Simulation summary

LaRh6Ge3As (P-6m2) by r2SCAN => partial DOS of La 5d states at E_F per eV and La atom 0.30, partial DOS of La 4f states at E_F per eV and La atom 0.049, partial DOS of Rh 4d states at E_F per eV and Rh atom 0.35, partial DOS of Ge 4s states at E_F per eV and Ge atom 0.036, partial DOS of Ge 4p states at E_F per eV and Ge atom 0.14, partial DOS of As 4s states at E_F per eV and As atom 0.057
Sc5Ge3 (P63/mcm) by r2SCAN => K_0 91 GPa
CaMg5As4 (P-3m1), +1% biaxial strain in the (0001) plane by PBEsol => average electron effective mass 0.36 m₀
AgSnGaF6 (P3), +3% biaxial strain in the (0001) plane by BEEF-vdW => computed min. direct gap 3.795 eV